Simulation summary

When Sn substituting for V in V2NAs (space group P63/mmc) (1 in 16) is calculated with DFT-LDA (remark: doubtful: it includes the strain energy of another functional's geometry), the energy of substitution is 5.8 eV.
When PtAu₂Ga₆ (space group #71) is calculated with r2SCAN meta-GGA, the elastic modulus c11 is 122 GPa, the elastic modulus c12 is 80.3 GPa, the elastic modulus c13 is 69.2 GPa, the elastic modulus c22 is 106 GPa, the elastic modulus c23 is 82.9 GPa and the elastic modulus c33 is 120 GPa.
We ran r2SCAN meta-GGA on a (100)-oriented Y₃Ag₃Ga₈ surface (space group #71) (Y₃Ag₃Ga₈ termination above Y₃Ag₃Ga₈) and found that its outward displacement of the outermost Ga atoms relative to the slab centre is 0.19 Å and its outward displacement of the outermost Ag atoms relative to the slab centre is -0.05 Å.
We ran r2SCAN meta-GGA on MgPa₄O₁₀ (space group #87) and found that its Pa-6d N(EF) per eV per Pa atom is 0.073, its Pa-5f N(EF) per eV per Pa atom is 1.37 and its O-2p N(EF) per eV per O atom is 0.020.